| crystal | space group | functional | result |
|---|---|---|---|
| tetragonal NbPd14V | P4/mmm | DFT-r2SCAN | cell volume (Z = 1) 238.7 Å³ |
| chalcopyrite AgInS2 | - | DFT-PBEsol | cell volume (16 atoms) 381.6 Å³ |
| CsCl-type InLa | Pm-3m | PET-OMAD-S (machine-learned potential) | cell volume 58.56 Å³; number of formula units Z 1 |
| TiAg2Al | P4/mmm | HISS | cell volume 67.64 Å³; number of formula units Z 1; volume per atom 16.91 Å³ |
| tetragonal B2SiTa3W2 | I4cm | DFT-r2SCAN | cell volume (Z = 4) 426.2 Å³ |
| CsCl-type RuV | - | DFT-PBEsol | cell volume (Z = 1) 26.22 Å³ |
| tetragonal CsF13P4 | I-4 | DFT-r2SCAN | cell volume 623.6 Å³; number of atoms in the cell 36; volume per atom 17.32 Å³ |
| CuNbO3 | R-3 | MACE-MPA-0+D3(BJ) (machine-learned potential) | cell volume (hexagonal axes, Z = 6) 348.4 Å³ |
| orthorhombic Li2Sn3Sr2 | Cmcm | DFT-r2SCAN | cell volume (28 atoms) 792.7 Å³; volume per atom 28.31 Å³ |
| Pd8SnBi2 | Immm | DFT-r2SCAN | cell volume 390.3 Å³; number of formula units Z 2; volume per atom 17.74 Å³ |
| orthorhombic BaO5Si2 | Cmc21 | DFT-PBE | cell volume (32 atoms) 517.4 Å³ |
| tetragonal B2Ru5Ta3 | P4/mbm | DFT-r2SCAN | cell volume 264.2 Å³; number of formula units Z 2 |